Calculated properties

formula  symmetry  theory  bulk modulus [GPa]  experimental value
tin monoxide (SnO)  Pmn2_1  r2SCAN+rVV10  21  SnO (P4/nmm): bulk modulus = 35 GPa
SrTeO3  P21/c  r2SCAN  48  -